First-principles data

r2SCAN run on Ca2Pd3Cu (R-3m) finished: bare plasma frequency ω_pl = 4.30 eV, Fermi-surface rms average of v_F = 6.02 ×10⁵ m/s, interconnect figure of merit ρλ = 16.9 ×10⁻¹⁶ Ω m², lowest Drude plasma frequency = 4.15 eV, ħω_p (max) = 4.57 eV, ρλ along the most favorable axis = 15.3 ×10⁻¹⁶ Ω m²
r2SCAN+U shifted to the HSE06 gap run on Ba2LuWO6 (R-3m) finished: calculated absorption onset energy minus bandgap = 0.50 eV, absorption threshold for vertical transitions at α = 10 μm⁻¹ = 1.40 eV, linear absorption coefficient (direct transitions, 589 nm) = 1.2 per μm, photovoltaic efficiency limit of a 0.5 μm film from direct optical transitions = 14.4 %
PBEsol run on GaAl2BP4 (Imm2) (remark: doubtful: the average over energy may be far from the value at the Fermi level itself, and can even change the other way) finished: density of electronic states g(E) within roughly 0.2 eV on either side of the Fermi level = 0.310 states/eV per atom
r2SCAN with HSE06 band edges run on Ag10Si4O13 (P-1), Sr on the Ag site (Sr_Ag), chemical potentials from equilibrium with the compound's decomposition products, position 2i, (x, y, z) = (0.21, 0.17, 0.56) finished: defect formation energy at the valence band maximum (q = +1) = -0.42 eV, defect formation energy at the valence band maximum (q = 0) = 1.16 eV
optB88-vdW run on VS2H (R3m), on the lattice of TaS2H finished: m_e* = 1.49 m0
HSE06 run on C19H16N2O2S (P-1) finished: calculated band gap E_g = 2.86 eV
HSE06 run on K2PtSe2 (Immm), sheared by +1.5% between the [100] and [010] axes finished: calculated band gap E_g = 1.99 eV
PBEsol run on Mg6SiO8 (Fm-3m) finished: formation energy per atom = -2.79 eV per atom
HSE06 run on La2CuFeO6 (R-3) finished: magnitude of the largest Fe magnetic moment within atomic spheres = 3.86 μB, magnitude of the largest Cu magnetic moment within atomic spheres = 1.00 μB
r2SCAN run on BaNb5O8 (P4/m), (001) plane strained biaxially by -0.75% finished: unit cell dimension a = 6.573 Å, c = 4.128 Å, ρ = 6.795 g/cm3, average nearest-neighbour interatomic distance = 2.127 Å, smallest first-neighbour distance of oxygen = 2.067 Å, longest O–X distance (X = first-shell neighbor) = 2.142 Å
r2SCAN+SOC run on La4PdO7 (C2/m), holes (remark: The undoped crystal's own electrons and holes change the coefficient by 10 μV/K or more up to 10¹⁸ per cm³ at 600 K and up to 10²⁰ at 900 K, and the second set's often at heavier doping and lower temperature too. Those values, of which some even have their sign reversed, hang on the gap, and on giving electrons and holes the same relaxation time. r2SCAN usually makes a gap too narrow. HSE06 gives these bands a gap of 2.17 eV) finished: Seebeck coefficient at 900 K and a carrier concentration of 1e+18 cm⁻³ = -310 μV K⁻¹, Seebeck coefficient at 900 K and a carrier concentration of 1e+19 cm⁻³ = -36 μV K⁻¹, Seebeck coefficient at 900 K and a carrier concentration of 1e+20 cm⁻³ = 356 μV K⁻¹, Seebeck coefficient at 900 K and a carrier concentration of 1e+21 cm⁻³ = 177 μV K⁻¹
r2SCAN+rVV10 shifted to the HSE06 gap run on ordered Sb2Se1.5S1.5 (P21/m) finished: long-wavelength index of refraction = 3.54, electronic dielectric constant = 12.5, refractive index n (λ = 589 nm) = 4.52, Δn (long-wavelength limit) = 0.506, double refraction for 589 nm light = 1.013, absorption threshold for vertical transitions at α = 1 μm⁻¹ = 1.68 eV
MACE-MPA-0 (machine-learned potential) run on ScZrTi2As2 (I4mm) finished: bulk modulus B = 139 GPa
HSE06 run on Y3Al5S12 (Ia-3d) finished: calculated lowest direct bandgap = 3.09 eV, calculated energy gap including spin-orbit interaction = 3.06 eV
r2SCAN+U+rVV10 run on PbV2Cl6 (P-31m) finished: splitting between the top valence band and the next same-spin band = 0.01 eV
r2SCAN+rVV10 run on amorphous Hf60Al16Zr16Si8 oxide (remark: a learned potential made the glass) finished: ⟨Z*⟩ of Al = 3.03 e, ⟨Z*⟩ of Hf = 4.93 e, ⟨Z*⟩ of O = -2.36 e, ⟨Z*⟩ of Si = 3.51 e, ⟨Z*⟩ of Zr = 4.98 e